* Mg6GeO8 (Fm-3m): r2SCAN single-axis rms displacement u_rms (Mg, 0 K) 0.048 Å, single-axis rms displacement u_rms (Ge, 0 K) 0.032 Å, single-axis rms displacement u_rms (O, 0 K) 0.050 Å
* AlCrW2O8 (P2/c): r2SCAN+U single-axis rms displacement u_rms (Al, 0 K) 0.043 Å, single-axis rms displacement u_rms (Cr, 0 K) 0.035 Å, single-axis rms displacement u_rms (W, 0 K) 0.026 Å, single-axis rms displacement u_rms (O, 0 K) 0.051 Å